Simulation summary

YAu4 in #87 was studied in r²SCAN, where its electron occupation of the 4d subshell per yttrium atom equals 2.3, its occupied Y 4d band center relative to the Fermi level equals -3.27 eV, its electron occupation of the 5d subshell per gold atom equals 9.7 and its occupied Au 5d band center relative to the Fermi level equals -4.60 eV.